Computed values

formula	space group	case	theory	mean phonon energy ħω for hole capture at q = 0 [meV]	PL peak position for radiative hole capture by the 0 charge state [eV]
Al7BN8	Cm	arsenic interstitial defect	DD-RSH-CAM	63	2.09